| Compound | Space group | System | Method | Remark | Result |
|---|---|---|---|---|---|
| MnFe3Al | P21/c | - | DFT-r2SCAN | - | manganese electric field gradient (V_zz) -2.28 ×10²¹ V/m²; EFG asymmetry (Mn) 0.38; unsigned quadrupole coupling constant (QCC) of Mn 18.2 MHz; frequency of the uppermost Mn NQR line 5.32 MHz; aluminum electric field gradient (V_zz) 0.92 ×10²¹ V/m²; EFG asymmetry (Al) 0.43 |
| YMgInS4 | Imma | H_i center | r2SCAN with HSE06 band edges | - | transition level ε(1+/0) measured from the VBM 1.70 eV; transition level ε(1+/0) measured down from the CBM 0.02 eV |
| GaN | R3m | - | DFT-HSE06 | - | largest principal value of the lattice thermal conductivity tensor at 300 K (HSE06, phonon BTE) 194.04 W/m·K; HSE06 isotope effect P = κ_pure/κ_nat − 1 on the lattice thermal conductivity at 300 K 37.0 % |
| Ca5Ga6O14 | Cmc21 | Ca_Ga center, site 8b at 0.24 0.1 0.27 | r2SCAN with HSE06 band edges | further charges may be stable | emission linewidth at 300 K for electron capture by the 0 charge state 0.65 eV |
| MnFe4IrSi2 | P-4m2 | - | DFT-r2SCAN | - | magnitude of the Mn spin magnetic moment with spin-orbit coupling 2.60 Bohr magnetons; spin contribution to the total magnetic moment with SOC 12.01 μB per formula unit |
| SrCaGa2Si2 | P63/mmc | - | DFT-r2SCAN | - | volume-specific absorption cross-section σ_abs/V of a small sphere in H₂O (400–700 nm) 11 μm²/μm³; volume-specific absorption cross-section σ_abs/V of a small sphere in H₂O (700–1350 nm) 12 μm²/μm³ |
| Ba2SrWO6 | R-3 | Li_Sr center, in the growth that favours it most | r2SCAN with HSE06 band edges | - | formation energy E_f of the defect with charge +1 for a Fermi level at the top of the valence band -0.05 eV; formation energy E_f of the defect with charge 0 for a Fermi level at the top of the valence band 1.36 eV; formation energy E_f of the defect with charge -1 for a Fermi level at the top of the valence band 2.35 eV |
| Cd5TeS4 | I-4m2 | Cr on Cd's site, site 2a at 0 0 0, in the growth that favours it most | r2SCAN+rVV10 with HSE06 band edges | - | formation energy ΔE_f with the Fermi level at the center of the bandgap 0.93 eV |
| Sr2BiIn3O8 | R3m | - | DFT-r2SCAN | - | single-crystal elastic constant C11 159 GPa; single-crystal elastic constant C12 87.2 GPa; single-crystal elastic constant C13 65.3 GPa; single-crystal elastic constant C33 138 GPa; single-crystal elastic constant C44 18.0 GPa; single-crystal elastic constant C14 2.7 GPa |
| YPt2Sn | Fm-3m | - | AM05 | - | density of electronic states g(E) within roughly 0.2 eV on either side of the Fermi level 0.492 states/eV per atom; average Fermi velocity 7.199 10⁵ m/s |
| Ag3PSe4 (010) covered by AlB2-type YSi2 (11-20) | - | - | r2SCAN+rVV10 | this method failed a lab check: work of separation | work of separation (WoS) 1.03 J/m² |
| CsCl-type FeCo | - | (2 1 0) face | DFT-r2SCAN | - | work function φ 4.33 eV |
| Ba2SmCu3O6 | P4/mmm | - | DFT-r2SCAN | - | B_0 105 GPa |
| CuAl5Po8 | C2 | - | r2SCAN+rVV10 | - | volume 33.0 Å³ per atom |
| SrCu2O4 | I41/a | (0 0 1) face, terminated by half a layer of Cu over 2 O, from the bulk band edges | DFT-r2SCAN | - | surface ionization energy 5.28 eV |
| KO3 | I4/mcm | - | DFT-r2SCAN | - | density 2.21 g/cm^3; formation energy with respect to competing phases 47 meV/atom; cohesion energy 3.01 eV atom⁻¹ |
| Sn3Si2 | Imma | - | SOGGA | - | formation energy from the elements 0.14 eV atom⁻¹ |
| ZnGa2SeSTe2 | P1 | -2% biaxial strain in the (100) plane | DFT-r2SCAN | - | strain energy per atom 5.351 meV/atom; average in-plane stress (tensile positive) -1.636 GPa |
| ScMnCoSi2 | I-4m2 | - | DFT-r2SCAN | - | unscreened Drude plasma frequency ħω_p 3.63 eV; lowest principal unscreened plasma frequency 3.02 eV; lowest bulk plasmon energy 17.68 eV; percentage of solar radiation absorbed by an opaque slab 46 %; visible transmittance T_vis at a film thickness of 10 nm 28 %; hyperbolic window width 0.00 eV |
| YZr3 | P-6m2 | - | DFT-r2SCAN | - | electron population outside the atomic regions per formula unit 0.23 |
| InHfF5 | Imm2 | - | DFT-r2SCAN | - | lowest optical phonon frequency at Γ (imaginary shown as negative) 10.59 cm⁻¹; ε_∞ (isotropic average) 2.410; long-wavelength refractive index n_∞ averaged over polarisation directions 1.552 |
| Fe2NiPt3 | Cmmm | - | DFT-PBEsol | - | electron-phonon coupling strength in the minority spin channel 0.63; electron–phonon transport coupling constant λ_tr for minority-spin carriers 0.59 |
| BaCu7HgIn7O16 | C2/m | - | DFT-HSE06 | - | volume 14.6 Å³ per atom |
| WO2F2 | Cmcm | mobile holes (h⁺) | r2SCAN + SOC | - | absolute Seebeck coefficient S(T = 300 K) at doping level N = 1e+18 cm⁻³ 661 μV/K; absolute Seebeck coefficient S(T = 300 K) at doping level N = 1e+19 cm⁻³ 463 μV/K; absolute Seebeck coefficient S(T = 300 K) at doping level N = 1e+20 cm⁻³ 265 μV/K; absolute Seebeck coefficient S(T = 300 K) at doping level N = 1e+21 cm⁻³ 78 μV/K |
| Ca2Pt | Fm-3m | - | DFT-r2SCAN | - | interband ε_2 averaged over 800–2500 nm 27 |
| ZnGeP2 (100) covered by LaBi (100) | - | - | r2SCAN+rVV10 | - | shortest film–substrate distance 2.59 Å; interface dipole -1.03 eV |
| MgGa2Se4 | R-3m | - | DFT-HSE06 | - | calculated single-layer band gap 1.52 eV |
| Ba2YMnS5 | Cmc21 | - | r2SCAN+rVV10 | - | shear modulus of elasticity 22.6 GPa; E 58.1 GPa; Poisson's ratio σ 0.29; density 4.13 g/cm^3; bulk modulus B 43.4 GPa; Ranganathan–Ostoja-Starzewski anisotropy index 1.1 |
| BaZr0.762Ti0.238O3 | Pm-3m | randomly substituted solid solution | DFT-HSE06 | - | calculated E_g^SOC 4.25 eV; calculated direct band gap 4.54 eV; calculated bowing constant of the band gap 0.37 eV |
| Mg3Rh2Pt | Cmmm | - | DFT-r2SCAN | - | B_0 131 GPa |
| C3H5Br5NNb | Pna21 | - | r2SCAN+rVV10 | - | formation energy from the elements -0.58 eV atom⁻¹ |
| V3Te4 | P63/m | - | r2SCAN+rVV10 | - | shear modulus of elasticity 27.7 GPa; E 66.9 GPa; Poisson's ratio σ 0.21; density 6.05 g/cm^3; bulk modulus B 38.2 GPa; Ranganathan–Ostoja-Starzewski anisotropy index 0.47 |